Calculations on O6 Sr2 Ti1 Zr1 (C2/m) (+1.6% (001) biaxial strain) with PBEsol yield an energy relative to the unstrained cell of 5.945 meV/atom and a mean in-plane stress, positive in tension of 4.616 GPa. Calculations on P1 Ta1 (I4_1md) (-1% uniaxial deformation along [001]) with r2SCAN yield an energy relative to the unstrained cell of 1.033 meV/atom and a uniaxial stress, positive in tension of -2.273 GPa. Calculations on H1 N1 Sr1 (Pnma) with r2SCAN yield an electrons per atom (filled shells, N 2p) of 4.7, a band centre from the valence band top (filled shells, N 2p) of -1.62 eV, an electrons per atom (filled shells, H 1s) of 0.3 and a band centre from the valence band top (filled shells, H 1s) of -4.35 eV. Calculations on Al1 Mn5 Pb2 (I4/mmm) with PBEsol yield a volume of 15 Å³ per atom. With r2SCAN+U, we obtain for Al1 In2 Mo1 O6 (R3) (at a temperature of 600 K) a frequency below which heat is carried (50%) of 68 cm-1 and a frequency below which heat is carried (90%) of 128 cm-1. Calculations on ordered Sn0.2Si0.2Ge0.6 (C2/m) with SCAN (remark: doubtful: it includes the strain energy of another functional's geometry) yield an energy of mixing from SnSi4 and SnGe4 in the C2/m structure of 3.412 meV/atom. With r2SCAN, we obtain for Co1 In1 Y2 (Cmcm) a net moment of 0.0 μB per atom. Calculations on a Pb atom occupying a Sc lattice site (Pb_Sc) in thortveitite-type Sc2Ge2O7 (1 of 6 replaced) with PBEsol yield a net spin moment of the cell of 0.999 μB and a largest spin moment on one atom of 0.182 μB. Calculations on Ir2 Mg5 Y1 (Immm) with r2SCAN yield a width of hyperbolic range of 0.00 eV and a mean interband ε2 from 800 to 2500 nm of 37. With r2SCAN, we obtain for KCdPdF6 (Imma) an electrons per atom (filled shells, K 3p) of 6.0, a band centre from the valence band top (filled shells, K 3p) of -11.35 eV, an electrons per atom (filled shells, Cd 4d) of 10, a band centre from the valence band top (filled shells, Cd 4d) of -6.66 eV, an electrons per atom (filled shells, Pd 4d) of 7.9 and a band centre from the valence band top (filled shells, Pd 4d) of -2.94 eV. With r2SCAN + spin-orbit coupling, we obtain for Pb1 Sn1 Te2 (R-3m) (remark: The undoped crystal's own electrons and holes change the coefficient by 10 μV/K or more up to 10¹⁸ per cm³ at 300 K, up to 10¹⁹ at 600 K and up to 10²⁰ at 900 K, and the second set's often at heavier doping and lower temperature too. Those values hang on the gap, and on giving electrons and holes the same relaxation time. r2SCAN usually makes a gap too narrow. HSE06 gives these bands a gap of 0.06 eV) a undoped Seebeck coefficient with scattering by density of states (300 K) of 10 μV/K, a undoped Seebeck coefficient with scattering by density of states (600 K) of -2 μV/K and a undoped Seebeck coefficient with scattering by density of states (900 K) of -6 μV/K. With PBE0, we obtain for Al1 Ga1 In2 P3 Sb1 (Cm) a calculated smallest direct gap of 1.524 eV. With PBEsol+SOC, we obtain for Li2 Mn1 Sc1 Se4 (P2/m) a calculated band gap of 0.0 eV. Calculations on La1 Rh1 Sn2 (Cmcm) with r2SCAN yield a mean Bader basin volume (La) of 24.2 Å³, a mean Bader basin volume (Rh) of 22.9 Å³ and a mean Bader basin volume (Sn) of 26.3 Å³. Calculations on La3Mg3PtIn2 (P-62m) with r2SCAN yield a quadrupole coupling size (Mg) of 0.617 MHz, a highest NQR line (Mg) of 0.165 MHz, a field gradient Vzz (In) of -9.71 ×10²¹ V/m², a field gradient's asymmetry (In) of 0.00, a quadrupole coupling size (In) of 181 MHz and a highest NQR line (In) of 30.2 MHz. Calculations on a film of Pm-3m TbZn(100) on C2/m alumina(100) with r2SCAN+rVV10 with HSE06 band edges (remark: this method failed a lab check: a barrier's change between two metals on one substrate; 4f levels left out) yield an electron barrier of 1.12 eV and a hole barrier of 5.52 eV. With r2SCAN, we obtain for SrCo2In9 (P6/mmm) a mean Bader basin volume (Sr) of 23.7 Å³, a mean Bader basin volume (Co) of 15.2 Å³ and a mean Bader basin volume (In) of 24.8 Å³. With r2SCAN+rVV10, we obtain for Cs3 I8 Mg2 Tl1 (P-3m1) a volume of 48 Å³ per atom. Calculations on TlGaSeTe (R3m) with r2SCAN+D3(BJ) yield an elastic constant C44 of 8.83 GPa and a Poisson's ratio (Hill average) of 0.265. Calculations on Bi2 Mg1 Mn1 O6 (P2_1/c) with r2SCAN+U yield an energy of formation of -1.9 eV per atom. With GFN1-xTB (tight binding), we obtain for Ge3Si2 (R-3m) a volume of 23 Å³ per atom. Calculations on Co3 Ni5 (Cmmm) with MEAM (force field) yield a volume of 11 Å³ per atom. With r2SCAN with HSE06 band edges, we obtain for Sc3CoC4 on top of zinc telluride (001) (remark: this method failed its lab check) an electron barrier of 0.87 eV and a hole barrier of 1.09 eV. With r2SCAN+rVV10 with HSE06 band edges, we obtain for a film of R3m nickel(II) sulfide (11-20) on C2/m yttrium disilicate (110) (remark: this method failed a lab check: a barrier's change between two metals on one substrate) an electron barrier of 3.03 eV and a hole barrier of 3.58 eV.